DFT results

* InMg2Sc (Amm2, no. 38): r2SCAN meta-GGA states at the Fermi level 0.50 per eV per atom
* InAuZr (F-43m, no. 216), temperature: 900, bands: hse06, carriers: holes, doping: 19: phonons at Γ and the response to a field (r²SCAN) static permittivity, as AMSET was given it 23.6, polar phonon's effective energy 23 meV
* AlZn3Ca3 (Cmcm, no. 63): r2SCAN meta-GGA volume 23.8 Å³/atom
* TaInMn2O6 (R3, no. 146): r²SCAN+U bulk over shear modulus 2.46, longitudinal sound speed 6.23 km/s, transverse sound speed 3.20 km/s, mean sound speed 3.58 km/s, Debye temperature 466 K, minimum lattice thermal conductivity 1.3 W/(m K)
* TiZnLa2O6 (P21/c, no. 14), V_O defect, site 4e at 0.34 0.22 0.04, in the growth that favours it most: r²SCAN with HSE06 band edges formation energy with Fermi level at valence band top (charge +2) -3.95 eV, formation energy with Fermi level at valence band top (charge +1) -0.80 eV, formation energy with Fermi level at valence band top (charge 0) 2.46 eV, formation energy with Fermi level at valence band top (charge -1) 6.49 eV
* Bi2OSe2 (P4/nmm, no. 129), at 2 GPa: HSE12s calculated smallest direct gap 1.066 eV
* L12 Al3Ho: HSE06 hybrid DFT undoped Seebeck coefficient with scattering by density of states (300 K) 3 μV/K, undoped Seebeck coefficient with scattering by density of states (600 K) 3 μV/K, undoped Seebeck coefficient with scattering by density of states (900 K) 3 μV/K
* InCuBaSe3 (Cmcm, no. 63), at 300 K: r²SCAN+rVV10 median free path (heat carriers) 7.7 nm, median speed (heat carriers) 1.7 km/s, median lifetime (heat carriers) 4.8 ps
* Bi2MgSrRb2 (P-4m2, no. 115): DFT-LDA (remark: doubtful) hole mass (harmonic mean over directions) 2.099 m_e
* VCoO3 (P-1, no. 2): r²SCAN+U elastic constant (C24) 11.6 GPa, elastic constant (C25) 5.4 GPa, elastic constant (C26) 1.1 GPa, elastic constant (C34) 8.6 GPa, elastic constant (C35) 9.2 GPa, elastic constant (C36) -2.1 GPa
* (10-10)-oriented AgMoAsS surface (P63mc, no. 186): r2SCAN meta-GGA work function 4.57 eV
* GdLaO2Te (I4mm, no. 107): r2SCAN meta-GGA net moment 0.00 μB/atom
* Fe3Si (I4/mmm, no. 139): r2SCAN meta-GGA states at the Fermi level 0.41 per eV per atom
* In2NiY (Cmcm, no. 63): r2SCAN meta-GGA electrons per atom (filled shells, Y 4d) 2.1, band centre from the Fermi level (filled shells, Y 4d) -2.18 eV, electrons per atom (filled shells, Ni 3d) 8.9, band centre from the Fermi level (filled shells, Ni 3d) -1.70 eV, electrons per atom (filled shells, In 5s) 1.1, band centre from the Fermi level (filled shells, In 5s) -6.02 eV
* Ta2W3CN4 (P-6m2): DFT (PBEsol) density 15.66 g/cm³, mean distance to the nearest neighbour 2.178 Å, lattice constant a 2.901 Å, lattice constant c 14.28 Å, mean distance from the W site to its 6 nearest neighbours 2.177 Å
* Cd5S4Te (I-4, no. 82): r2SCAN meta-GGA mean electron mass 0.13 m_e
* Hf5N2 (C2/c, no. 15): DFT (PBEsol) bulk modulus 175 GPa
* anti-CdI2-type Ti2O (P-3m1, no. 164), N_O defect, 1 in 9: DFT (PBEsol) density of states within about 0.4 eV of the Fermi level 0.460 states/eV per atom
* Zn4Au2Ba3 (C2/m, no. 12): r2SCAN meta-GGA plasma frequency 4.25 eV, rms Fermi velocity 5.78 ×10⁵ m/s, resistivity times mean free path 17.2 ×10⁻¹⁶ Ω m², lowest plasma frequency 3.76 eV, highest plasma frequency 4.57 eV, resistivity times mean free path along best axis 16.4 ×10⁻¹⁶ Ω m²
* NbSeF2 (Imma, no. 74): r²SCAN+rVV10 volume 19.3 Å³/atom
* CrInF6 (R-3, no. 148): r²SCAN+U vibrational free energy (50 K) 56 meV/atom, vibrational free energy (100 K) 54 meV/atom, vibrational free energy (200 K) 43 meV/atom, vibrational free energy (298 K) 23 meV/atom, vibrational free energy (600 K) -75 meV/atom, vibrational free energy (1000 K) -262 meV/atom
* (103)-oriented Be2NiFe surface (P4/mmm, no. 123): r2SCAN meta-GGA work function 4.76 eV
* Ag3Mg2Sc2 (R-3m, no. 166): r2SCAN meta-GGA permittivity at 633 nm (ε1) -6.2, permittivity at 633 nm (ε2) 13
* (111)-oriented Sn4Pd5Mg4 surface (P-43m, no. 215): DFT (PBEsol) surface energy 0.98 J/m2
* (001)-oriented Ru4ThCs3Si2P2 surface (P4/nmm, no. 129), another cut: r²SCAN+rVV10 surface energy 0.13 J/m2
* MnLaN3 (P-1, no. 2): r2SCAN meta-GGA calculated least direct gap 0.85 eV
* PdBa2 (Pnnm, no. 58): r2SCAN meta-GGA nearest neighbours (Ba–Pd) 3.19 Å
* CrAgTe4 (P2/m, no. 10): r²SCAN+rVV10 (remark: metallic, and in good metals electrons carry most of the heat) bulk over shear modulus 1.65, longitudinal sound speed 3.10 km/s, transverse sound speed 1.80 km/s, mean sound speed 1.99 km/s, Debye temperature 196 K, minimum lattice thermal conductivity 0.41 W/(m K)
* Ca3Pt6Si2 (Im-3m): r2SCAN meta-GGA hydrostatic bulk modulus 132 GPa
* SiSe (C2, no. 5): r²SCAN+rVV10 interband onset 0.35 eV, sunlight absorbed by an opaque piece 78 %, daylight through a 10 nm film 79 %, width of hyperbolic range 0.00 eV, mean interband ε2 from 800 to 2500 nm 1.5
* AlAuGdLi (F-43m, no. 216): r2SCAN meta-GGA energy of formation -0.61 eV/atom
* SnCdSbP (I212121, no. 24): r²SCAN+rVV10 vibrational free energy (50 K) 27 meV/atom, vibrational free energy (100 K) 21 meV/atom, vibrational free energy (200 K) -4 meV/atom, vibrational free energy (298 K) -39 meV/atom, vibrational free energy (600 K) -190 meV/atom, vibrational free energy (1000 K) -451 meV/atom